a relaxation time of 10 fs in r²SCAN gives SbAsTe₃ (P3m1) (temperature: 300, doping: 18) a doping-optimized n-type power factor at 300 K for a 10 fs scattering time of 45.1 μW/(cm K²) and a power factor S²σ at optimal hole doping at 300 K for a relaxation time of 10 fs of 15.5 μW/(cm K²).
a relaxation time of 10 fs in r²SCAN predicts that intermetallic TiCoBeAl (F-43m) (temperature: 300, doping: 20) has a doping-optimized n-type power factor at 300 K for a 10 fs scattering time of 20.7 μW/(cm K²) and a power factor S²σ at optimal hole doping at 300 K for a relaxation time of 10 fs of 47.4 μW/(cm K²).